* B6 Re1 Sc2 [No. 55]: r²SCAN plasma frequency 2.43 eV, rms Fermi velocity 3.09 ×10⁵ m/s, resistivity times mean free path 30.0 ×10⁻¹⁶ Ω m², lowest plasma frequency 1.53 eV, highest plasma frequency 3.48 eV, resistivity times mean free path along best axis 15.4 ×10⁻¹⁶ Ω m²
* La2 Ni4 P3 [No. 119]: r²SCAN plasma frequency 2.41 eV, rms Fermi velocity 3.46 ×10⁵ m/s, resistivity times mean free path 33.0 ×10⁻¹⁶ Ω m², lowest plasma frequency 1.41 eV, highest plasma frequency 2.78 eV, resistivity times mean free path along best axis 24.7 ×10⁻¹⁶ Ω m²